1. Na2In2TeS6 (#12): r2SCAN shifted to the HSE06 gap calculated E_onset − E_g 0.48 eV, direct-transition absorption onset at α = 10 × 10⁴ cm⁻¹ 2.71 eV, optical absorption coefficient for vertical transitions at a wavelength of 589 nm 0.00 per μm, limiting efficiency of a 0.5-micrometre-thick solar cell based on the direct absorption spectrum 7.7 %